Simulation summary

compound; space group; method; remark; B/G; longitudinal wave speed c_L [km/s]; transverse acoustic velocity [km/s]; average sound velocity [km/s]; Debye temperature [K]; κ_ph,min [W/mK]
Zr2Zn; I4/mcm; r2SCAN meta-GGA; metallic, and in good metals electrons carry most of the heat; 3.39; 4.62; 2.13; 2.39; 263; 0.67
monoclinic LaMgFeSnO6; Pc, No. 7; r²SCAN+U; -; 2.19; 6.76; 3.60; 4.03; 526; 1.5
orthorhombic MgPd8Al2; Immm, No. 71; r2SCAN meta-GGA; metallic, and in good metals electrons carry most of the heat; 3.20; 4.81; 2.26; 2.54; 306; 0.85
rhombohedral Pb2CoTeO6; R-3, No. 148; r²SCAN+U; -; 5.22; 4.40; 1.72; 1.95; 247; 0.79
tetragonal CaY3S4; I4/mmm, No. 139; r2SCAN meta-GGA; metallic, and in good metals electrons carry most of the heat; 1.69; 6.19; 3.56; 3.96; 424; 0.96